| formula | symmetry | theory | remark | result |
|---|---|---|---|---|
| Mg3Al2O6 | R3m | MACE-MPA-0 (machine-learned potential) | - | unit cell volume (hexagonal axes, 33 atoms) 361.4 Å³ |
| IrPt₅Ti₂ | Pbam | DFT (r2SCAN) | - | unit cell volume 238.6 Å³; number of atoms in the cell 16; volume per atom 14.91 Å³ |
| sigma-phase Nb₂Pt | - | DFT (r2SCAN) | - | unit cell volume 509.7 Å³; number of formula units Z 10 |
| GeO₆TaY | P312 | DFT (r2SCAN) | - | unit cell volume (9 atoms) 109.4 Å³ |
| ordered Hg₀.₅Zn₀.₅SnTe₂ | C2/m | hybrid DFT (HSE06) | - | unit cell volume (16 atoms) 457.9 Å³ |
| CGe₂Pb₅ | Pmm2 | HISS | doubtful: it relaxed to a cell whose proportions differ from the given one's by over 8% | unit cell volume (Z = 1) 217.7 Å³; volume per atom 27.21 Å³ |
| KO₂Y | R3̄m | DFT (r2SCAN) | - | unit cell volume (hexagonal axes) 192.1 Å³; number of atoms in the cell 12 |
| K₂MnS₂ | Ibam | DFT (r2SCAN) | not the ground state | unit cell volume 545.8 Å³; number of formula units Z 4; volume per atom 27.29 Å³ |
| TaGeSi | F222 | DFT (r2SCAN) | - | unit cell volume (Z = 8) 369.4 Å³ |
| ordered Sn₀.₂₅Si₀.₇₅C | P3m1 | GFN1-xTB (tight binding) | - | unit cell volume (8 atoms) 93.97 Å³ |
| C₂HfTaV | C2 | MS-B86bl | - | unit cell volume 129.8 Å³; number of formula units Z 2 |
| Ca₄N₄Zr | P1̄ | DFT (r2SCAN) | - | unit cell volume (18 atoms) 305.3 Å³ |
| CaMgO₆PbTe | P2₁ | r2SCAN+rVV10 | - | unit cell volume 243.2 Å³; number of formula units Z 2 |
| MgS | F-43m | revPBE | - | unit cell volume 189.4 Å³; number of formula units Z 4; volume per atom 23.68 Å³ |
| Ag₃OPS₃ | Cm | optB88-vdW | - | unit cell volume 326.2 Å³; number of formula units Z 2 |
| NiRu₃Si₄ | R3 | DFT-PBE | - | unit cell volume (hexagonal axes, Z = 3) 307.8 Å³ |
| CNNbTa | R3̄m | DFT (r2SCAN) | - | unit cell volume (hexagonal axes) 265.3 Å³; number of formula units Z 6 |
| Mg₂Pd₃Sb | C2/m | MACE-MPA-0 (machine-learned potential) | - | unit cell volume 202.0 Å³; number of atoms in the cell 12 |
| Cd₂K₂S₄Sr | C2/m | DFT-PBEsol | - | unit cell volume (18 atoms) 480.7 Å³ |
| Zr2TaC3 | P-3m1 | MACE-MPA-0 (machine-learned potential) | - | unit cell volume 74.50 Å³; number of atoms in the cell 6 |
| AuInSc | F4̄3m | DFT (LDA) | - | unit cell volume (12 atoms) 259.9 Å³ |
| TiZnSn | P63/mmc | MACE-MPA-0 (machine-learned potential) | - | unit cell volume 105.7 Å³; number of formula units Z 2; volume per atom 17.62 Å³ |
| AgBa₂PuS₅ | Cmc2₁ | r2SCAN+rVV10 | - | unit cell volume (36 atoms) 931.0 Å³ |
| Br₂CsF | P4/mmm | DFT (LDA) | - | unit cell volume (Z = 1) 119.4 Å³; volume per atom 29.85 Å³ |
| AsKLi₂ | R3m | hybrid DFT (HSE06) | - | unit cell volume (hexagonal axes) 304.6 Å³; number of formula units Z 3; volume per atom 25.38 Å³ |
| GaAlBSb3 | Cm | DFT (r2SCAN) | - | unit cell volume (24 atoms) 604.5 Å³ |
| CrFe₂GaO₆ | Pc | r2SCAN+U | - | unit cell volume 198.8 Å³; number of atoms in the cell 20 |
| AlAs₂BiIn₂ | Cm | DFT-PBEsol | - | unit cell volume 348.5 Å³; number of atoms in the cell 12; volume per atom 29.04 Å³ |
| GdRu₄Sn₆ | I4̄2m | PBE+U | - | unit cell volume 474.1 Å³; number of formula units Z 2 |
| CdO₈P₂Ti | C2/m | DFT-PBEsol | - | unit cell volume 292.9 Å³; number of formula units Z 2; volume per atom 12.20 Å³ |
| AgIn | P-3m1 | DFT (r2SCAN) | - | unit cell volume 84.85 Å³; number of formula units Z 2; volume per atom 21.21 Å³ |
| CoIrMnSn | Pmmm | DFT (r2SCAN) | doubtful: it relaxed to a cell whose proportions differ from the given one's by over 8% | unit cell volume (4 atoms) 58.82 Å³ |